Simulation summary

When CaCu<sub>5</sub>In<sub>7</sub> [Imm2] is calculated with DFT-r2SCAN, the ε″ (interband, 0.5 eV) is 88, the ε″ (interband, 0.75 eV) is 66, the ε″ (interband, 1 eV) is 56, the ε″ (interband, 1.25 eV) is 53, the ε″ (interband, 1.5 eV) is 49 and the ε″ (interband, 2 eV) is 28.

We ran r2SCAN+rVV10 on Y5ZrBi6 [C2/m] and found that its ε″ (interband, 0.5 eV) is 6.9, its ε″ (interband, 0.75 eV) is 8.5, its ε″ (interband, 1 eV) is 9.4, its ε″ (interband, 1.25 eV) is 9.9, its ε″ (interband, 1.5 eV) is 12 and its ε″ (interband, 2 eV) is 15.

We ran DFT-r2SCAN on Sr2PdAg3Sn4 [P-4m2] and found that its ε″ (interband, 0.5 eV) is 58, its ε″ (interband, 0.75 eV) is 36, its ε″ (interband, 1 eV) is 35, its ε″ (interband, 1.25 eV) is 17, its ε″ (interband, 1.5 eV) is 14 and its ε″ (interband, 2 eV) is 7.2.

We ran r2SCAN+rVV10 on Y6Bi5Sb [C2/m] and found that its ε″ (interband, 0.5 eV) is 4.9, its ε″ (interband, 0.75 eV) is 0.90, its ε″ (interband, 1 eV) is 7.9, its ε″ (interband, 1.25 eV) is 16, its ε″ (interband, 1.5 eV) is 14 and its ε″ (interband, 2 eV) is 13.

We ran DFT-r2SCAN on LaTa<sub>2</sub>Ru<sub>2</sub> [I4/mmm] and found that its ε″ (interband, 3 eV) is 19 and its ε″ (interband, 5 eV) is 13.

We ran DFT-r2SCAN on La<sub>3</sub>Ga<sub>2</sub>Ge<sub>3</sub> [Cmcm] and found that its ε″ (interband, 0.5 eV) is 36, its ε″ (interband, 0.75 eV) is 32, its ε″ (interband, 1 eV) is 25, its ε″ (interband, 1.25 eV) is 24, its ε″ (interband, 1.5 eV) is 21 and its ε″ (interband, 2 eV) is 19.

When SrRh<sub>5</sub>P<sub>3</sub> [Cmcm] is calculated with DFT-r2SCAN, the ε″ (interband, 3 eV) is 14 and the ε″ (interband, 5 eV) is 6.3.

When FePt<sub>6</sub>Ag [P4/mmm] is calculated with DFT-r2SCAN, the ε″ (interband, 0.5 eV) is 65, the ε″ (interband, 0.75 eV) is 79, the ε″ (interband, 1 eV) is 70, the ε″ (interband, 1.25 eV) is 55, the ε″ (interband, 1.5 eV) is 43 and the ε″ (interband, 2 eV) is 27.